Calculations on negative charge carriers (e⁻) in BiCdS2Br (space group #12) with r2SCAN + SOC yield an absolute Seebeck coefficient S(T = 900 K) at doping level N = 1e+18 cm⁻³ of -665 μV K⁻¹, an absolute Seebeck coefficient S(T = 900 K) at doping level N = 1e+19 cm⁻³ of -467 μV K⁻¹, an absolute Seebeck coefficient S(T = 900 K) at doping level N = 1e+20 cm⁻³ of -269 μV K⁻¹ and an absolute Seebeck coefficient S(T = 900 K) at doping level N = 1e+21 cm⁻³ of -73 μV K⁻¹.